Computed values

| Crystal | Symmetry | Method | Result |
|---|---|---|---|
| indium metal | No. 191 | DFT (PBEsol) | cell volume (1 atom) 26.36 Å³; volume per atom 26.36 Å³ |
| Al₃B₂NAs₄ | No. 160 | HISS | cell volume (hexagonal axes) 484.7 Å³; number of atoms in the cell 30 |